Computed values

[r²SCAN] ScC [#62]: current spin polarisation (positive for majority spin) = 0.00 %, smallest principal value of the plasma frequency tensor = 1.43 eV, maximum plasma frequency over all directions = 2.29 eV, resistivity scaling figure of merit ρ0 × λ = 38.6 10⁻¹⁶ Ω m², minimum ρλ over the transport axes = 26.2 10⁻¹⁶ Ω m², resistivity–mean free path product along the least favorable axis = 58.4 10⁻¹⁶ Ω m²